Simulation summary

We ran r²SCAN on thorium manganese cobalt silicide (ThMnCoSi2) (I4/mmm) and found that its average volume per atom is 17 Å³/atom.
We ran GGA-PBEsol on scandium aluminum oxide (ScAlO3) (R-3c) (remark: doubtful) and found that its theoretical bandgap is 4.0 eV.
When cesium barium tungsten oxide (Cs2BaW2O8) (R-3m) is calculated with HSE, the theoretical minimum direct energy gap is 6.51 eV.
We ran r2SCAN+D3 on ZrI2 (Pmn21) and found that its crystal density is 5.93 g cm⁻³ and its energy relative to competing phases is -51 meV/atom.
We ran HSE on Na2PdTeSe (Cmc21) and found that its theoretical minimum direct energy gap is 1.84 eV.
We ran r²SCAN on potassium zinc arsenide (K4ZnAs2) (R-3m) (under 0.5 GPa pressure) (remark: doubtful) and found that its directional harmonic mean hole mass ⟨1/mh*⟩⁻¹ is 2.320 m_0.
We ran HSE on SrCaBrClF2 (P4mm) and found that its theoretical minimum direct energy gap is 6.69 eV.
When cesium manganese oxide (Cs2MnO2) (I4/mmm) is calculated with r2SCAN+rVV10, the crystal density is 4.44 g cm⁻³ and the cohesive energy is 3.60 eV per atom.